According to CHGNet 0.3.0+D3(BJ) (machine-learned potential), Mg₃Zn₅O₈ (Imm2, orthorhombic) has a cell volume (32 atoms) of 401.3 Å³.

At the r²SCAN level, Sr3TiSnO7 (I4mm) shows a cell volume (Z = 2) of 326.0 Å³.

According to MACE-MPA-0 (machine-learned potential), Sr₃HfMoO₇ (I4mm, tetragonal) has a cell volume (24 atoms) of 351.4 Å³.

At the B3LYP+SOC level, Ba₂YLuO₅ (P1, triclinic) shows a cell volume of 336.8 Å³, a number of atoms in the cell of 18 and a volume per atom of 18.71 Å³.

According to r²SCAN, VCuSi₂ (I4/mmm, tetragonal) has a cell volume (Z = 2) of 97.92 Å³.

At the r2SCAN+rVV10 level, Au2Sb2Te (Cmc21) shows a cell volume of 508.2 Å³ and a number of formula units Z of 4.

At the GGA-PBEsol level, IrGe (P2₁/c, monoclinic) shows a cell volume (Z = 4) of 118.7 Å³.

At the r2SCAN+rVV10 level, Cs₂NaSbSe₄ (Fddd, orthorhombic) shows a cell volume (Z = 8) of 2413 Å³ and a volume per atom of 37.70 Å³.

According to r2SCAN+D3(BJ), NaLiTaNbO₆ (R3, rhombohedral) has a cell volume (hexagonal axes) of 336.5 Å³, a number of atoms in the cell of 30 and a volume per atom of 11.22 Å³.

At the r²SCAN level, BaIn₂Ga₂ (I4/mmm, tetragonal) shows a cell volume of 267.3 Å³ and a number of formula units Z of 2.

At the r²SCAN level, Si4CGe3 (Cm) shows a cell volume of 291.8 Å³ and a number of atoms in the cell of 16.

According to r²SCAN, Y₂AlN₃ (Pnma, orthorhombic) has a cell volume (24 atoms) of 311.5 Å³.

At the r2SCANh level, Sr3N2(CN2)2 (P-1) shows a cell volume (Z = 1) of 175.4 Å³.

At the MACE-MPA-0 (machine-learned potential) level, Nb₃In (P4/mmm, tetragonal) shows a cell volume (Z = 1) of 76.48 Å³ and a volume per atom of 19.12 Å³.

According to MACE-MPA-0 (machine-learned potential), HfW₂N (P4/nmm, tetragonal) has a cell volume (8 atoms) of 111.4 Å³.

At the LDA level, Zn₃CdTe₄ (P-43m, cubic) shows a cell volume of 228.2 Å³ and a number of atoms in the cell of 8.

According to r²SCAN, NaCl-type HfC has a cell volume of 100.5 Å³ and a number of formula units Z of 4.

At the rev-vdW-DF2 level, AsSe₂ (C2/m, monoclinic) shows a cell volume (12 atoms) of 304.5 Å³.

At the r²SCAN level, Rb₃NaAu₂As₂ (Pm, monoclinic) shows a cell volume of 247.6 Å³, a number of formula units Z of 1 and a volume per atom of 30.95 Å³.

At the PET-OMAD-S (machine-learned potential) level, BeCu (R-3m, rhombohedral) shows a cell volume (hexagonal axes, 6 atoms) of 56.79 Å³ and a volume per atom of 9.466 Å³.

According to MACE-MPA-0 (machine-learned potential), CoPtAl₅ (Cm, monoclinic) has a cell volume of 202.8 Å³ and a number of formula units Z of 2.

At the r²SCAN level, LaYCo₂ (Pmc2₁, orthorhombic) shows a cell volume (8 atoms) of 184.6 Å³.

At the r²SCAN level, Zr3Ir4Si4 (Immm) shows a cell volume (22 atoms) of 347.4 Å³.

According to r²SCAN, Sc₆HfZr (Pmm2, orthorhombic) has a cell volume of 192.6 Å³ and a number of formula units Z of 1.